According to r2SCAN+rVV10, CaHgTe$_{2}$ [Pa$\bar{3}$] has a net moment m per formula unit of 0.00 μB.